Calculated properties

formula & space group & functional & result \\
\hline
GaTaO4 & Cmmm, #65 & MS2 & ΔE_f -2.53 eV/atom \\
Sc6ZrIn3 & P21/m & r2SCAN meta-GGA & mean Bader effective charge Q_B of Sc 1.12 e; mean Bader effective charge Q_B of Zr -1.23 e; mean Bader effective charge Q_B of In -1.82 e \\